DFT results

MnCdCl2 (space group C2/m) by r²SCAN → transverse speed of sound in a polycrystal 1.252 km/s, elastic Debye temperature 138.0 K
BeHg3TeS3 (space group R3m) by PET-OMat-S (machine-learned potential) → transverse speed of sound in a polycrystal 1.634 km/s, elastic Debye temperature 184.8 K
Mn4Rh4Co3IrSi4 (space group P-43m) by PET-OMat-S (machine-learned potential) → transverse speed of sound in a polycrystal 2.862 km/s, elastic Debye temperature 410.2 K
palladium silicide (space group R-3m) by PBEsol → transverse speed of sound in a polycrystal 2.606 km/s, elastic Debye temperature 357.1 K; vs measured: Pd2Si (P-62m): Debye temperature = 337 K (calorimetric, low-temperature specific heat)